GeRuS (space group Pmn2_1, orthorhombic), holes by r2SCAN with spin–orbit coupling (remark: The undoped crystal's own electrons and holes change the coefficient by 10 μV/K or more up to 10¹⁸ per cm³ at 600 K and up to 10¹⁹ at 900 K, and the second set's often at heavier doping and lower temperature too. Those values, of which some even have their sign reversed, hang on the gap, and on giving electrons and holes the same relaxation time. r2SCAN usually makes a gap too narrow. HSE06 gives these bands a gap of 1.34 eV) => highest power factor over relaxation time (300 K) 8.1 ×10¹⁰ W/(m K² s), highest power factor over relaxation time (600 K) 19 ×10¹⁰ W/(m K² s), highest power factor over relaxation time (900 K) 29 ×10¹⁰ W/(m K² s)